Simulation summary

Pt3Ni2Al (space group Cmmm) was studied in r2SCAN meta-GGA (remark: doubtful), where its ΔH_f equals -0.49 eV atom⁻¹.
Ca5Rh19P12 (space group P-62m) was studied in r2SCAN meta-GGA, where its ΔH_f equals -1.03 eV atom⁻¹.
Within r2SCAN+rVV10, Y₆CuSb₂ (space group P-62m, No. 189) is found to have a ΔH_f of -0.71 eV atom⁻¹.
ThNpS2 (space group R-3m) was studied in r2SCAN meta-GGA, where its ΔH_f equals -2.06 eV atom⁻¹.